At the DFT (r2SCAN) level, Ta4Cr3 (P6/mmm) shows a total spin magnetization with SOC of 0.17 μB per formula unit.
According to DFT (r2SCAN), Ni9InSn2 (P4/mmm) has a total spin magnetization with SOC of 1.42 μB per formula unit.
According to DFT (r2SCAN), Sc5Bi2 (Cmcm) has a total spin magnetization with SOC of 0.65 μB per formula unit.
According to DFT (r2SCAN), Fe7Sn8 (P2/m) has a total spin magnetization with SOC of 16.93 μB per formula unit.
According to DFT (r2SCAN), SrLa2Au (P4mm) has a total spin magnetization with SOC of 1.40 μB per formula unit.
At the DFT (r2SCAN) level, Ba4SnSb (I41/amd) shows a total spin magnetization with SOC of 0.98 μB per formula unit.
At the DFT (r2SCAN) level, V5Cr4Au (P4/mmm) shows a total spin magnetization with SOC of 0.12 μB per formula unit.
According to DFT (r2SCAN), Eu3Ir2H12 (P-3m1) has a total spin magnetization with SOC of 20.94 μB per formula unit.